Computed values

## Cu₉Ni₂La₃ (Immm)
r2SCAN results
C44: 27.0 GPa
C55: 36.6 GPa
C66: 34.7 GPa

## Na2ZnSnSe4 (I-42m)
DD-r²SCANH with spin-orbit coupling results
theoretical VBM–CBM gap: 2.84 eV